Simulation summary

With r²SCAN, we obtain for the Ru_{Mo} defect in TaWMoN₃ [P3] (1-in-6 replacement) (remark: doubtful: the result may have an error that comes from the set-up or the analysis) a mean distance from the doped site to its 6 nearest neighbours of 2.285 Å.